Simulation summary

the study of a defect (r2SCAN, along one configuration coordinate) run on delafossite CuScO2 (No. 166), N replacing O (N_O) finished: room-temperature spectral width of the acceptor emission = 0.45 eV, defect Huang-Rhys factor S = 6.9
the study of a defect (r2SCAN+rVV10, along one configuration coordinate) run on monoclinic CdZnBe3S5 (No. 4), P replacing S (P_S) finished: room-temperature spectral width of the acceptor emission = 0.37 eV, defect Huang-Rhys factor S = 7.9
the study of a defect (r2SCAN, along one configuration coordinate) run on rhombohedral Ba4ZrS6 (No. 167), K replacing Ba (K_Ba) finished: room-temperature spectral width of the acceptor emission = 0.43 eV, defect Huang-Rhys factor S = 23.2
the study of a defect (r2SCAN+rVV10, along one configuration coordinate) run on orthorhombic Mg2HgTe3 (No. 36), Sb replacing Te (Sb_Te) finished: room-temperature spectral width of the acceptor emission = 0.31 eV, defect Huang-Rhys factor S = 12.9